[AM05] Pd3Sb4Sr2Zr [P-4m2]: cell volume = 239.0 Å³, number of atoms in the cell = 10
[r²SCAN] Al2PAs [R3m]: cell volume (hexagonal axes, 12 atoms) = 259.7 Å³, volume per atom = 21.64 Å³
[r²SCAN] MgTi2Co2 [P4/mbm]: cell volume V (Z = 2) = 143.7 Å³, volume per atom = 14.37 Å³
[r²SCAN] KO4SrTa [I4mm]: cell volume V (14 atoms) = 205.7 Å³
[GGA-PBEsol] Ag3NbSe2Te2 [Cmm2]: volume of the unit cell (Z = 2) = 472.4 Å³
[r²SCAN+U] Li9Mn10O20 [P-1]: cell volume = 368.9 Å³, number of formula units Z = 1, volume per atom = 9.460 Å³
[r²SCAN+rVV10] Fe(OH)2Cl [C2/m]: cell volume V = 287.0 Å³, number of formula units Z = 4, volume per atom = 11.96 Å³
[r²SCAN] AuO2Rh [R-3m]: unit cell volume (hexagonal axes, Z = 3) = 152.9 Å³